compound & space group & case & functional & remark & result \\
\hline
Rb3Mn2F7 & I4/mmm, no. 139 & - & r2SCAN+U & - & cell volume per atom 16.7 Å^3/atom \\
PdSe2F & C222_1, no. 20 & +3% uniaxial strain along [100] & r²SCAN & without LO-TO splitting & maximum zone-center phonon frequency (no LO-TO splitting) 322 cm-1 \\